[r²SCAN] MgNi6Sb (Pmm2, No. 25): bulk resistivity times mean free path along the axis where the product is largest = 30.5 ×10⁻¹⁶ Ω m²
[HSE] Sr2ScSbO6 (P21/c), (10-1) surface, ending in O over O and O, from the bulk band edges: surface ionisation energy = 7.44 eV
[r2SCAN+rVV10] Im-3m Cs(111) on Fm-3m Ag(111): work of separation (WoS) = 0.852 J/m², shortest interatomic distance across the interface = 3.21 Å, contact potential difference Φ(film) − Φ(substrate) = -2.45 eV
[B3LYP] Hf5Sn3 (P63/mcm, No. 193): E_form = -0.28 eV/atom
[r²SCAN] Sb2V (I4/mcm, No. 140): V spin moment magnitude (with SOC) = 2.15 μB
[r²SCAN] La2FeNiSi2 (P4/nmm): E_form = -0.60 eV/atom
[r2SCAN+U+rVV10] CuO3Si (P63/m, No. 176): mass per unit volume = 3.53 g/cm³, formation energy ΔE_cp relative to the most competing phases = 61 meV per atom
[r²SCAN] OPSbSc3 (P21/m, No. 11): real dielectric function ε_1(633 nm) = 9.6, optical dielectric constant (imaginary part, 633 nm) = 7.4
[r2SCAN+rVV10] C14H16N14Zn (C2/m, No. 12): 44 component of the elastic stiffness tensor in Voigt notation = 2.1 GPa, 55 component of the elastic stiffness tensor in Voigt notation = 5.5 GPa, 66 component of the elastic stiffness tensor in Voigt notation = 1.5 GPa, 15 component of the elastic stiffness tensor in Voigt notation = -0.9 GPa, 25 component of the elastic stiffness tensor in Voigt notation = 2.9 GPa, 35 component of the elastic stiffness tensor in Voigt notation = -2.2 GPa
[r²SCAN] B4Mn (Pnnm, No. 58): 450 nm reflectance = 42 %, 550 nm reflectance = 43 %, 633 nm reflectance = 44 %, 650 nm reflectance = 43 %
[r2SCAN+U+rVV10] CrF5In2 (C2/m, No. 12): paramagnetic Curie–Weiss temperature = -65 K
[HSE] BiIn3Sn (C2/m, No. 12), (110) face, film thickness 8.3 Å (remark: doubtful: it includes the strain energy of another functional's geometry): γ_surf = 0.32 J/m²